[r2SCAN] ZrTaNb in I4mm, No. 107: states at the Fermi level = 1.25 per eV per atom